r²SCAN gives Sr$_2$Au$_4$In$_5$ in Immm, no. 71 a spectral reflectance R(λ) at 450 nm of 70 %, a spectral reflectance R(λ) at 550 nm of 71 %, a spectral reflectance R(λ) at 633 nm of 71 % and a spectral reflectance R(λ) at 650 nm of 71 %.
r²SCAN gives Sc$_2$AuAl in Amm2, no. 38 a spectral reflectance R(λ) at 450 nm of 42 %, a spectral reflectance R(λ) at 550 nm of 52 %, a spectral reflectance R(λ) at 633 nm of 52 % and a spectral reflectance R(λ) at 650 nm of 54 %.
r2SCAN+rVV10 predicts that La4SiBiTe2 in P2/m has a spectral reflectance R(λ) at 450 nm of 34 %, a spectral reflectance R(λ) at 550 nm of 34 %, a spectral reflectance R(λ) at 633 nm of 31 % and a spectral reflectance R(λ) at 650 nm of 31 %.
r²SCAN gives Au$_4$ZnSn in P2/m, no. 10 a spectral reflectance R(λ) at 450 nm of 68 %, a spectral reflectance R(λ) at 550 nm of 72 %, a spectral reflectance R(λ) at 633 nm of 76 % and a spectral reflectance R(λ) at 650 nm of 77 %.
r²SCAN gives LaAgAl$_3$ in I$\bar{4}$m2, no. 119 a spectral reflectance R(λ) at 450 nm of 60 %, a spectral reflectance R(λ) at 550 nm of 55 %, a spectral reflectance R(λ) at 633 nm of 56 % and a spectral reflectance R(λ) at 650 nm of 55 %.
r2SCAN+rVV10 predicts that Sb$_{16}$S$_3$ in R$\bar{3}$m, no. 166 has a spectral reflectance R(λ) at 450 nm of 69 %, a spectral reflectance R(λ) at 550 nm of 64 %, a spectral reflectance R(λ) at 633 nm of 63 % and a spectral reflectance R(λ) at 650 nm of 63 %.
r²SCAN gives BaAuAl in P4/nmm, no. 129 a spectral reflectance R(λ) at 450 nm of 59 %, a spectral reflectance R(λ) at 550 nm of 57 %, a spectral reflectance R(λ) at 633 nm of 55 % and a spectral reflectance R(λ) at 650 nm of 55 %.
r²SCAN gives Ta$_2$Nb$_5$Mo$_4$ in C2/m, no. 12 a spectral reflectance R(λ) at 450 nm of 57 %, a spectral reflectance R(λ) at 550 nm of 58 %, a spectral reflectance R(λ) at 633 nm of 60 % and a spectral reflectance R(λ) at 650 nm of 60 %.
r²SCAN predicts that Ca3Ge3Si in C2/m has a spectral reflectance R(λ) at 450 nm of 45 %, a spectral reflectance R(λ) at 550 nm of 43 %, a spectral reflectance R(λ) at 633 nm of 43 % and a spectral reflectance R(λ) at 650 nm of 44 %.
r²SCAN predicts that Au$_4$ZnIn in Imma, no. 74 has a spectral reflectance R(λ) at 450 nm of 67 %, a spectral reflectance R(λ) at 550 nm of 76 %, a spectral reflectance R(λ) at 633 nm of 85 % and a spectral reflectance R(λ) at 650 nm of 85 %.
r²SCAN predicts that MgIrB$_4$ in Pbam, no. 55 has a spectral reflectance R(λ) at 450 nm of 35 %, a spectral reflectance R(λ) at 550 nm of 39 %, a spectral reflectance R(λ) at 633 nm of 38 % and a spectral reflectance R(λ) at 650 nm of 37 %.
r²SCAN gives HfZrPdAu in P4mm, no. 99 a spectral reflectance R(λ) at 450 nm of 51 %, a spectral reflectance R(λ) at 550 nm of 49 %, a spectral reflectance R(λ) at 633 nm of 44 % and a spectral reflectance R(λ) at 650 nm of 45 %.
r²SCAN predicts that Sc$_2$TiNiCu$_2$Al$_3$ in Amm2, no. 38 has a spectral reflectance R(λ) at 450 nm of 49 %, a spectral reflectance R(λ) at 550 nm of 55 %, a spectral reflectance R(λ) at 633 nm of 59 % and a spectral reflectance R(λ) at 650 nm of 60 %.
r²SCAN gives Rh$_3$Zn$_3$Sb in R$\bar{3}$m, no. 166 a spectral reflectance R(λ) at 450 nm of 54 %, a spectral reflectance R(λ) at 550 nm of 60 %, a spectral reflectance R(λ) at 633 nm of 64 % and a spectral reflectance R(λ) at 650 nm of 64 %.
r²SCAN predicts that La$_2$Mo$_2$N$_5$ in P4/mmm, no. 123 has a spectral reflectance R(λ) at 450 nm of 40 %, a spectral reflectance R(λ) at 550 nm of 40 %, a spectral reflectance R(λ) at 633 nm of 38 % and a spectral reflectance R(λ) at 650 nm of 37 %.
r²SCAN predicts that Mg5Au6Zn in Immm has a spectral reflectance R(λ) at 450 nm of 87 %, a spectral reflectance R(λ) at 550 nm of 87 %, a spectral reflectance R(λ) at 633 nm of 85 % and a spectral reflectance R(λ) at 650 nm of 85 %.
r²SCAN predicts that La$_3$CO$_2$ in Fddd, no. 70 has a spectral reflectance R(λ) at 450 nm of 16 %, a spectral reflectance R(λ) at 550 nm of 21 %, a spectral reflectance R(λ) at 633 nm of 23 % and a spectral reflectance R(λ) at 650 nm of 23 %.
r²SCAN gives Ba$_2$In$_6$Sn$_3$ in P$\bar{6}$2m, no. 189 a spectral reflectance R(λ) at 450 nm of 66 %, a spectral reflectance R(λ) at 550 nm of 63 %, a spectral reflectance R(λ) at 633 nm of 61 % and a spectral reflectance R(λ) at 650 nm of 62 %.
r²SCAN predicts that Sr$_2$NiAuP$_2$ in P$\bar{6}$m2, no. 187 has a spectral reflectance R(λ) at 450 nm of 30 %, a spectral reflectance R(λ) at 550 nm of 38 %, a spectral reflectance R(λ) at 633 nm of 34 % and a spectral reflectance R(λ) at 650 nm of 34 %.
r2SCAN+U gives LaNiO$_3$ in R$\bar{3}$c, no. 167 a spectral reflectance R(λ) at 450 nm of 15 %, a spectral reflectance R(λ) at 550 nm of 15 %, a spectral reflectance R(λ) at 633 nm of 20 % and a spectral reflectance R(λ) at 650 nm of 20 %.
r²SCAN gives YPdGa$_2$ in Cmcm, no. 63 a spectral reflectance R(λ) at 450 nm of 48 %, a spectral reflectance R(λ) at 550 nm of 52 %, a spectral reflectance R(λ) at 633 nm of 54 % and a spectral reflectance R(λ) at 650 nm of 54 %.
r²SCAN gives BaCa$_2$LaCu in P4/mmm, no. 123 a spectral reflectance R(λ) at 450 nm of 53 %, a spectral reflectance R(λ) at 550 nm of 61 %, a spectral reflectance R(λ) at 633 nm of 61 % and a spectral reflectance R(λ) at 650 nm of 60 %.
r²SCAN gives AuTi$_5$N$_4$ in R$\bar{3}$m, no. 166 a spectral reflectance R(λ) at 450 nm of 49 %, a spectral reflectance R(λ) at 550 nm of 58 %, a spectral reflectance R(λ) at 633 nm of 68 % and a spectral reflectance R(λ) at 650 nm of 70 %.
r²SCAN predicts that Sc$_2$CuIn$_8$ in P4/mmm, no. 123 has a spectral reflectance R(λ) at 450 nm of 66 %, a spectral reflectance R(λ) at 550 nm of 66 %, a spectral reflectance R(λ) at 633 nm of 69 % and a spectral reflectance R(λ) at 650 nm of 69 %.
r²SCAN predicts that ScNiSi$_2$ in Immm, no. 71 has a spectral reflectance R(λ) at 450 nm of 49 %, a spectral reflectance R(λ) at 550 nm of 50 %, a spectral reflectance R(λ) at 633 nm of 48 % and a spectral reflectance R(λ) at 650 nm of 48 %.
r²SCAN gives Sc$_2$GaAs in Cmcm, no. 63 a spectral reflectance R(λ) at 450 nm of 43 %, a spectral reflectance R(λ) at 550 nm of 46 %, a spectral reflectance R(λ) at 633 nm of 47 % and a spectral reflectance R(λ) at 650 nm of 46 %.
r²SCAN gives ScNiP in P2$_1$/m, no. 11 a spectral reflectance R(λ) at 450 nm of 46 %, a spectral reflectance R(λ) at 550 nm of 47 %, a spectral reflectance R(λ) at 633 nm of 50 % and a spectral reflectance R(λ) at 650 nm of 50 %.
r²SCAN gives YPt$_4$Al in Cmmm, no. 65 a spectral reflectance R(λ) at 450 nm of 55 %, a spectral reflectance R(λ) at 550 nm of 58 %, a spectral reflectance R(λ) at 633 nm of 59 % and a spectral reflectance R(λ) at 650 nm of 59 %.
r²SCAN predicts that NiPdIn$_4$ in I4/mcm, no. 140 has a spectral reflectance R(λ) at 450 nm of 63 %, a spectral reflectance R(λ) at 550 nm of 55 %, a spectral reflectance R(λ) at 633 nm of 59 % and a spectral reflectance R(λ) at 650 nm of 60 %.
r²SCAN gives ScNiAs in Pnma a spectral reflectance R(λ) at 450 nm of 46 %, a spectral reflectance R(λ) at 550 nm of 49 %, a spectral reflectance R(λ) at 633 nm of 51 % and a spectral reflectance R(λ) at 650 nm of 51 %.
r²SCAN predicts that LaTiRh2Al in I-4m2 has a spectral reflectance R(λ) at 450 nm of 56 %, a spectral reflectance R(λ) at 550 nm of 51 %, a spectral reflectance R(λ) at 633 nm of 50 % and a spectral reflectance R(λ) at 650 nm of 51 %.
r²SCAN gives Ca$_2$AgAu$_3$Sn$_4$ in P$\bar{4}$m2, no. 115 a spectral reflectance R(λ) at 450 nm of 49 %, a spectral reflectance R(λ) at 550 nm of 46 %, a spectral reflectance R(λ) at 633 nm of 45 % and a spectral reflectance R(λ) at 650 nm of 48 %.